First-principles data

monoclinic SrCu2(SeO3)2Cl2 [P21] / r²SCAN / electron effective mass m*: 5.40 m0